First-principles data

We ran GGA-PBEsol on ordered Sc<sub>0.375</sub>Ga<sub>0.25</sub>Al<sub>0.375</sub>N (space group Cmm2) and found that its E<sub>f</sub> is -1.30 eV atom⁻¹.

When niobium dioxide (space group P2<sub>1</sub>/c) is calculated with r²SCAN, the E<sub>f</sub> is -2.79 eV atom⁻¹. In the lab, NbO2 (I41/a) shows a formation enthalpy of -796.2 kJ/mol (298 K).

We ran r²SCAN on MgZr<sub>5</sub>N<sub>6</sub> (space group C2/m) and found that its E<sub>f</sub> is -1.84 eV atom⁻¹.

We ran r²SCAN+rVV10 on C<sub>10</sub>H<sub>10</sub>Br<sub>4</sub>I<sub>2</sub>N<sub>2</sub>O<sub>2</sub>U (space group P-1) and found that its E<sub>f</sub> is -0.45 eV atom⁻¹.

We ran r²SCAN on Fe<sub>2</sub>Ga (space group I4/mmm) and found that its E<sub>f</sub> is -0.10 eV atom⁻¹.

We ran r²SCAN on tungsten aluminum boride MAB phase and found that its E<sub>f</sub> is -0.33 eV atom⁻¹.

We ran r²SCAN on Sr<sub>3</sub>Si<sub>2</sub>B<sub>6</sub>O<sub>16</sub> (space group P-1) and found that its E<sub>f</sub> is -2.97 eV atom⁻¹.

When ordered AlSb<sub>0.75</sub>As<sub>0.25</sub> (space group P-43m) is calculated with r²SCAN+rVV10, the E<sub>f</sub> is -0.30 eV atom⁻¹.